Simulation summary

Formula; Symmetry; System; Functional; Energy relative to the unstrained cell [meV/atom]; Mean in-plane stress, positive in tension [GPa]
tetragonal ZnSnSb2; I-42d; biaxially strained by +1.2% in the (001) plane; DFT-LDA; 1.864; 0.852